| Formula | Space group | Method | Cell volume V [Å³] | Number of formula units Z | Volume per atom [Å³] |
|---|---|---|---|---|---|
| orthorhombic ZrTi$_{3}$O$_{8}$ | Cmmm | PBE | 270.2 | 2 | 11.26 |